{"compound": "tetragonal CuNi2Zr", "space_group": "I4/mmm", "method": "MACE-MPA-0 (machine-learned potential)", "volume of the unit cell [Å³]": 110.3, "number of formula units Z": 2}
{"compound": "rhombohedral Ti2GeO", "space_group": "R3m", "method": "LDA", "volume of the unit cell (hexagonal axes, Z = 3) [Å³]": 146.4, "volume per atom [Å³]": 12.20}